{"formula": "orthorhombic Cu2 Ru1 S3", "sg": "No. 29", "xc": "r2SCAN+rVV10", "density [g/cm³]": 6.28, "energy above competing phases [meV/atom]": 134, "cohesive energy [eV/atom]": 4.38}
{"formula": "trigonal C7 Sb2 Zr8", "sg": "No. 164", "xc": "DFT (PBEsol)", "density [g/cm³]": 6.84, "energy above competing phases [meV/atom]": 11, "states at Fermi level [per eV per atom]": 0.20}
{"formula": "Li2BaGeSe4", "sg": "I-42m", "xc": "DFT (r2SCAN)", "density [g/cm³]": 4.33, "energy above competing phases [meV/atom]": -24, "cohesive energy [eV/atom]": 3.74, "measured": "density = 4.431 g/cm³ (tetragonal, calculated from X-ray cell)"}
{"formula": "O1-CoO2", "sg": "P-3m1", "xc": "r2SCAN+U", "density [g/cm³]": 4.80}
{"formula": "Hf2Ta2C3", "sg": "C2/m", "xc": "DFT (r2SCAN)", "density [g/cm³]": 13.48, "cohesive energy [eV/atom]": 8.24, "states at Fermi level [per eV per atom]": 0.28}
{"formula": "melt-quenched amorphous Se0.51Sb0.49", "xc": "r2SCAN+rVV10", "remark": "a learned potential made the glass", "density [g/cm³]": 5.405, "Young's modulus [GPa]": 21.256, "mean coordination": 2.637, "mean bond length [Å]": 2.699, "formation energy [eV/atom]": -0.132}
{"formula": "trigonal Be1 N2 W1", "sg": "No. 156", "xc": "DFT (r2SCAN)", "density [g/cm³]": 10.21, "cohesive energy [eV/atom]": 5.94, "states at Fermi level [per eV per atom]": 0.401}
{"formula": "melt-quenched amorphous Si0.64Sr0.36O1.64", "xc": "a learned potential", "density [g/cm³]": 3.166, "number density [atoms/nm³]": 66.440, "mean coordination of the cations": 4.987}
{"formula": "Ca3AlO", "sg": "Pm-3m", "case": "+0.5% uniaxial strain along [110]", "xc": "DFT (r2SCAN)", "remark": "doubtful: the k-mesh, or the interpolation on it, may be too coarse", "density [g/cm³]": 2.407, "shortest distance from O to its first shell of neighbours [Å]": 2.406, "longest distance from O to its first shell of neighbours [Å]": 2.419, "mean transverse strain [%]": -0.107}
{"formula": "orthorhombic K1 La1 Si1", "sg": "No. 63", "xc": "DFT (r2SCAN)", "density [g/cm³]": 2.83, "energy above competing phases [meV/atom]": 139, "cohesive energy [eV/atom]": 3.55, "states at Fermi level [per eV per atom]": 0.54}
{"formula": "melt-quenched amorphous B0.65Si0.24Al0.11O1.62", "xc": "r2SCAN+rVV10", "remark": "a learned potential made the glass", "density [g/cm³]": 2.060, "Young's modulus [GPa]": 34.979, "mean coordination of the cations": 3.397, "mean bond length [Å]": 1.490, "formation energy [eV/atom]": -2.694}
{"formula": "rhombohedral Ag6 Au2 S1 Te3", "sg": "No. 155", "xc": "r2SCAN+rVV10", "density [g/cm³]": 9.07, "energy above competing phases [meV/atom]": 10, "cohesive energy [eV/atom]": 3.18}
{"formula": "MoPt2-type VNi2", "xc": "DFT (r2SCAN)", "density [g/cm³]": 8.39, "energy above competing phases [meV/atom]": -10, "cohesive energy [eV/atom]": 4.88, "states at Fermi level [per eV per atom]": 0.82}
{"formula": "melt-quenched amorphous Nb0.76Ti0.24O2.38", "xc": "r2SCAN+rVV10", "remark": "a learned potential made the glass", "density [g/cm³]": 4.25}
{"formula": "orthorhombic Au1 Fe1 Se3 Zn1", "sg": "No. 31", "xc": "r2SCAN+rVV10", "density [g/cm³]": 6.82, "cohesive energy [eV/atom]": 3.48}
{"formula": "orthorhombic Fe1 Mn3", "sg": "No. 71", "xc": "DFT (r2SCAN)", "density [g/cm³]": 7.28, "energy above competing phases [meV/atom]": 47, "cohesive energy [eV/atom]": 3.54, "states at Fermi level [per eV per atom]": 0.75}